rock-salt NaCl (Fm-3m)
functional: r2SCAN+D3(BJ)
volume of the unit cell (8 atoms): 171.2 Å³

Na<sub>5</sub>BiO<sub>5</sub> (C2/m)
functional: DFT (PBEsol)
unit cell volume (Z = 2): 305.9 Å³

PbMgTi<sub>2</sub>O<sub>6</sub> (R-3)
functional: r2SCAN meta-GGA
cell volume V (hexagonal axes): 809.4 Å³
number of atoms in the cell: 60

hcp Co (P63/mmc)
functional: MACE-MPA-0 (machine-learned potential)
volume of the unit cell: 21.73 Å³
number of atoms in the cell: 2